DFT results

When Li2MnSnS4 [Pc] is calculated with r²SCAN, the volume of the unit cell (16 atoms) is 352.8 Å³.
When Sr7LaMn8Se8O48 [P1] is calculated with r2SCAN+U, the volume of the unit cell is 905.0 Å³ and the number of formula units Z is 1.
We ran GGA-PBEsol on Ga₆SbAs₅ [Cm] and found that its volume of the unit cell (24 atoms) is 572.8 Å³ and its volume per atom is 23.87 Å³.
We ran PET-OMAD-S (machine-learned potential) on Sc₃YIn₂Al₃N₉ [P31m] and found that its volume of the unit cell (Z = 1) is 194.9 Å³.
We ran PET-OMat-S (machine-learned potential) on Mg3HgTe3Se [R3m] and found that its volume of the unit cell (hexagonal axes) is 795.2 Å³, its number of formula units Z is 3 and its volume per atom is 33.13 Å³.
When r-boron nitride [R3m] is calculated with optB86b-vdW, the volume of the unit cell (hexagonal axes, 6 atoms) is 53.16 Å³.
We ran r²SCAN on CrSi (chromium monosilicide) [P2₁3] and found that its volume of the unit cell is 98.64 Å³ and its number of formula units Z is 4.
We ran r²SCAN on Pd₃Au₂Bi [Cmmm] and found that its volume of the unit cell is 210.0 Å³, its number of atoms in the cell is 12 and its volume per atom is 17.50 Å³.